[r2SCAN+rVV10 shifted to the HSE06 gap] CeCu2Se4Tl2 (C2/m): calculated blueshift of the absorption onset from the bandgap = 0.27 eV, lowest photon energy with direct absorption coefficient α_dir ≥ 10 μm⁻¹ = 1.95 eV, direct absorption coefficient at 589 nm = 17 per μm, maximum theoretical PV efficiency for a 0.5-micrometer-thick absorber (direct absorption only) = 23.9 %
[r2SCAN+rVV10 shifted to the HSE06 gap] AgCaTe3Y (P21/m): calculated blueshift of the absorption onset from the bandgap = 0.72 eV, lowest photon energy with direct absorption coefficient α_dir ≥ 10 μm⁻¹ = 2.69 eV, direct absorption coefficient at 589 nm = 1.6 per μm, maximum theoretical PV efficiency for a 0.5-micrometer-thick absorber (direct absorption only) = 17.5 %
[r2SCAN shifted to the HSE06 gap] PRuS (P21/c): calculated blueshift of the absorption onset from the bandgap = 0.59 eV, lowest photon energy with direct absorption coefficient α_dir ≥ 10 μm⁻¹ = 1.93 eV, direct absorption coefficient at 589 nm = 14 per μm, maximum theoretical PV efficiency for a 0.5-micrometer-thick absorber (direct absorption only) = 16.1 %
[r2SCAN+U shifted to the HSE06 gap] CoO6RbTe (P312): calculated blueshift of the absorption onset from the bandgap = 0.00 eV, lowest photon energy with direct absorption coefficient α_dir ≥ 10 μm⁻¹ = 2.65 eV, direct absorption coefficient at 589 nm = 0.00 per μm, maximum theoretical PV efficiency for a 0.5-micrometer-thick absorber (direct absorption only) = 17.9 %
[r2SCAN+rVV10 shifted to the HSE06 gap] Ga3InSe4 (P63mc): calculated blueshift of the absorption onset from the bandgap = 0.19 eV, lowest photon energy with direct absorption coefficient α_dir ≥ 10 μm⁻¹ = 3.40 eV, direct absorption coefficient at 589 nm = 1.6 per μm, maximum theoretical PV efficiency for a 0.5-micrometer-thick absorber (direct absorption only) = 23.5 %
[r2SCAN+rVV10 shifted to the HSE06 gap] Ba2Hf3Se8 (C2/m): calculated blueshift of the absorption onset from the bandgap = 0.09 eV, lowest photon energy with direct absorption coefficient α_dir ≥ 10 μm⁻¹ = 2.81 eV, direct absorption coefficient at 589 nm = 0.39 per μm, maximum theoretical PV efficiency for a 0.5-micrometer-thick absorber (direct absorption only) = 18.7 %
[r2SCAN+rVV10 shifted to the HSE06 gap] NaCuSc2Cl8 (P-1): calculated blueshift of the absorption onset from the bandgap = 0.55 eV, lowest photon energy with direct absorption coefficient α_dir ≥ 10 μm⁻¹ = 3.19 eV, direct absorption coefficient at 589 nm = 0.00 per μm, maximum theoretical PV efficiency for a 0.5-micrometer-thick absorber (direct absorption only) = 3.3 %
[r2SCAN+rVV10 shifted to the HSE06 gap] P2Se6Ti (Fdd2): calculated blueshift of the absorption onset from the bandgap = 0.02 eV, lowest photon energy with direct absorption coefficient α_dir ≥ 10 μm⁻¹ = 2.06 eV, direct absorption coefficient at 589 nm = 12 per μm, maximum theoretical PV efficiency for a 0.5-micrometer-thick absorber (direct absorption only) = 23.5 %
[r2SCAN+U+rVV10 shifted to the HSE06 gap] TlMnCrI6 (P312): calculated blueshift of the absorption onset from the bandgap = 0.27 eV, lowest photon energy with direct absorption coefficient α_dir ≥ 10 μm⁻¹ = 1.94 eV, direct absorption coefficient at 589 nm = 5.4 per μm, maximum theoretical PV efficiency for a 0.5-micrometer-thick absorber (direct absorption only) = 24.9 %
[r2SCAN shifted to the HSE06 gap + spin-orbit coupling] BiGaIn2S6 (C2/c): calculated blueshift of the absorption onset from the bandgap = 0.14 eV, lowest photon energy with direct absorption coefficient α_dir ≥ 10 μm⁻¹ = 2.32 eV, direct absorption coefficient at 589 nm = 1.6 per μm, maximum theoretical PV efficiency for a 0.5-micrometer-thick absorber (direct absorption only) = 19.6 %
[r2SCAN+U+rVV10 shifted to the HSE06 gap] CsCd2MnBr8 (P-1): calculated blueshift of the absorption onset from the bandgap = 0.06 eV, lowest photon energy with direct absorption coefficient α_dir ≥ 10 μm⁻¹ = 1.59 eV, direct absorption coefficient at 589 nm = 13 per μm, maximum theoretical PV efficiency for a 0.5-micrometer-thick absorber (direct absorption only) = 28.6 %
[r2SCAN+rVV10 shifted to the HSE06 gap] K2Ce2VS6 (C2/m): calculated blueshift of the absorption onset from the bandgap = 0.04 eV, direct absorption coefficient at 589 nm = 9.5 per μm, maximum theoretical PV efficiency for a 0.5-micrometer-thick absorber (direct absorption only) = 2.0 %
[r2SCAN+rVV10 shifted to the HSE06 gap] C20H11Br2NO2 (P-1): calculated blueshift of the absorption onset from the bandgap = 0.07 eV, lowest photon energy with direct absorption coefficient α_dir ≥ 10 μm⁻¹ = 2.60 eV, direct absorption coefficient at 589 nm = 0.00 per μm, maximum theoretical PV efficiency for a 0.5-micrometer-thick absorber (direct absorption only) = 9.9 %
[r2SCAN+U+rVV10 shifted to the HSE06 gap] BaCl5Ni (Immm): calculated blueshift of the absorption onset from the bandgap = 0.20 eV, lowest photon energy with direct absorption coefficient α_dir ≥ 10 μm⁻¹ = 1.91 eV, direct absorption coefficient at 589 nm = 20 per μm, maximum theoretical PV efficiency for a 0.5-micrometer-thick absorber (direct absorption only) = 24.6 %
[r2SCAN+U+rVV10 shifted to the HSE06 gap] KTi2Br8 (P-1): calculated blueshift of the absorption onset from the bandgap = 0.20 eV, lowest photon energy with direct absorption coefficient α_dir ≥ 10 μm⁻¹ = 3.87 eV, direct absorption coefficient at 589 nm = 0.99 per μm, maximum theoretical PV efficiency for a 0.5-micrometer-thick absorber (direct absorption only) = 11.3 %
[r2SCAN+rVV10 shifted to the HSE06 gap] C28H20Br2HgN8O2 (P-1): calculated blueshift of the absorption onset from the bandgap = 0.00 eV, lowest photon energy with direct absorption coefficient α_dir ≥ 10 μm⁻¹ = 3.53 eV, direct absorption coefficient at 589 nm = 0.00 per μm, maximum theoretical PV efficiency for a 0.5-micrometer-thick absorber (direct absorption only) = 12.2 %
[r2SCAN+rVV10 shifted to the HSE06 gap] C32H36N2 (P-1): calculated blueshift of the absorption onset from the bandgap = 0.30 eV, lowest photon energy with direct absorption coefficient α_dir ≥ 10 μm⁻¹ = 2.43 eV, direct absorption coefficient at 589 nm = 0.00 per μm, maximum theoretical PV efficiency for a 0.5-micrometer-thick absorber (direct absorption only) = 8.5 %
[r2SCAN+rVV10 shifted to the HSE06 gap] GeNa2Se4Zn (I-4): calculated blueshift of the absorption onset from the bandgap = 0.11 eV, lowest photon energy with direct absorption coefficient α_dir ≥ 10 μm⁻¹ = 3.39 eV, direct absorption coefficient at 589 nm = 0.00 per μm, maximum theoretical PV efficiency for a 0.5-micrometer-thick absorber (direct absorption only) = 7.5 %
[r2SCAN shifted to the HSE06 gap + spin-orbit coupling] Np3O12RbTl2 (R-3m): calculated blueshift of the absorption onset from the bandgap = 0.31 eV, lowest photon energy with direct absorption coefficient α_dir ≥ 10 μm⁻¹ = 3.00 eV, direct absorption coefficient at 589 nm = 0.27 per μm, maximum theoretical PV efficiency for a 0.5-micrometer-thick absorber (direct absorption only) = 15.7 %
[r2SCAN+rVV10 shifted to the HSE06 gap] ILaN (C2/m): calculated blueshift of the absorption onset from the bandgap = 0.50 eV, lowest photon energy with direct absorption coefficient α_dir ≥ 10 μm⁻¹ = 2.82 eV, direct absorption coefficient at 589 nm = 6.2 per μm, maximum theoretical PV efficiency for a 0.5-micrometer-thick absorber (direct absorption only) = 21.2 %
[r2SCAN+rVV10 shifted to the HSE06 gap] CaLaAuTe3 (Cmcm): calculated blueshift of the absorption onset from the bandgap = 0.42 eV, lowest photon energy with direct absorption coefficient α_dir ≥ 10 μm⁻¹ = 2.40 eV, direct absorption coefficient at 589 nm = 4.8 per μm, maximum theoretical PV efficiency for a 0.5-micrometer-thick absorber (direct absorption only) = 22.3 %
[r2SCAN+rVV10 shifted to the HSE06 gap] SrTe2 (I4/mcm): calculated blueshift of the absorption onset from the bandgap = 1.20 eV, lowest photon energy with direct absorption coefficient α_dir ≥ 10 μm⁻¹ = 2.29 eV, direct absorption coefficient at 589 nm = 1.5 per μm, maximum theoretical PV efficiency for a 0.5-micrometer-thick absorber (direct absorption only) = 6.6 %
[r2SCAN+U+rVV10 shifted to the HSE06 gap] NpTiCl6 (C2/m): calculated blueshift of the absorption onset from the bandgap = 0.11 eV, lowest photon energy with direct absorption coefficient α_dir ≥ 10 μm⁻¹ = 2.27 eV, direct absorption coefficient at 589 nm = 0.00 per μm, maximum theoretical PV efficiency for a 0.5-micrometer-thick absorber (direct absorption only) = 16.8 %
[r2SCAN+U shifted to the HSE06 gap] K4U3Si4O17 (C2/m): calculated blueshift of the absorption onset from the bandgap = 0.27 eV, lowest photon energy with direct absorption coefficient α_dir ≥ 10 μm⁻¹ = 2.91 eV, direct absorption coefficient at 589 nm = 0.00 per μm, maximum theoretical PV efficiency for a 0.5-micrometer-thick absorber (direct absorption only) = 4.2 %
[r2SCAN+rVV10 shifted to the HSE06 gap] Dy4N2Te3 (P21/c) (remark: 4f levels left out): calculated blueshift of the absorption onset from the bandgap = 0.36 eV, lowest photon energy with direct absorption coefficient α_dir ≥ 10 μm⁻¹ = 2.96 eV, direct absorption coefficient at 589 nm = 0.00 per μm, maximum theoretical PV efficiency for a 0.5-micrometer-thick absorber (direct absorption only) = 10.5 %
[r2SCAN shifted to the HSE06 gap] N2OTi2 (P1): calculated blueshift of the absorption onset from the bandgap = 0.44 eV, lowest photon energy with direct absorption coefficient α_dir ≥ 10 μm⁻¹ = 2.99 eV, direct absorption coefficient at 589 nm = 0.052 per μm, maximum theoretical PV efficiency for a 0.5-micrometer-thick absorber (direct absorption only) = 12.0 %
[r2SCAN+rVV10 shifted to the HSE06 gap] Fr2US4 (I4/mmm): calculated blueshift of the absorption onset from the bandgap = 0.02 eV, lowest photon energy with direct absorption coefficient α_dir ≥ 10 μm⁻¹ = 1.49 eV, maximum theoretical PV efficiency for a 0.5-micrometer-thick absorber (direct absorption only) = 33.1 %
[r2SCAN shifted to the HSE06 gap] Ag2Se3Zr (P1): calculated blueshift of the absorption onset from the bandgap = 0.32 eV, lowest photon energy with direct absorption coefficient α_dir ≥ 10 μm⁻¹ = 1.98 eV, direct absorption coefficient at 589 nm = 15 per μm, maximum theoretical PV efficiency for a 0.5-micrometer-thick absorber (direct absorption only) = 22.2 %
[r2SCAN shifted to the HSE06 gap] Ba2NiN2 (I4/mmm): calculated blueshift of the absorption onset from the bandgap = 0.18 eV, lowest photon energy with direct absorption coefficient α_dir ≥ 10 μm⁻¹ = 2.37 eV, direct absorption coefficient at 589 nm = 1.3 per μm, maximum theoretical PV efficiency for a 0.5-micrometer-thick absorber (direct absorption only) = 20.6 %
[r2SCAN+rVV10 shifted to the HSE06 gap] Cs2PaS3 (C2/m): calculated blueshift of the absorption onset from the bandgap = 0.33 eV, lowest photon energy with direct absorption coefficient α_dir ≥ 10 μm⁻¹ = 4.64 eV, direct absorption coefficient at 589 nm = 0.00 per μm, maximum theoretical PV efficiency for a 0.5-micrometer-thick absorber (direct absorption only) = 7.8 %
[r2SCAN+rVV10 shifted to the HSE06 gap] CrSbSe3 (P21/m): calculated blueshift of the absorption onset from the bandgap = 0.27 eV, lowest photon energy with direct absorption coefficient α_dir ≥ 10 μm⁻¹ = 1.05 eV, direct absorption coefficient at 589 nm = 28 per μm, maximum theoretical PV efficiency for a 0.5-micrometer-thick absorber (direct absorption only) = 9.4 %
[r2SCAN+rVV10 shifted to the HSE06 gap] AgSeTe (P1): calculated blueshift of the absorption onset from the bandgap = 0.16 eV, lowest photon energy with direct absorption coefficient α_dir ≥ 10 μm⁻¹ = 1.57 eV, direct absorption coefficient at 589 nm = 22 per μm, maximum theoretical PV efficiency for a 0.5-micrometer-thick absorber (direct absorption only) = 22.1 %